Computed values

compound; space group; system; method; result
2H-WTe2; -; missing Te atom; r2SCAN+rVV10 with HSE06 band edges; spectral width of the emission at T = 300 K (h⁺ capture, initial q = -1) 0.23 eV
cubic PtIn6Ge2O9; Fm-3m; Pt-on-In antisite defect, optimal growth conditions for forming the defect; r2SCAN with HSE06 band edges; "defect formation energy of the -2 charge state for EF at the valence band edge 7.06 eV; defect formation energy of the -3 charge state for EF at the valence band edge 9.04 eV"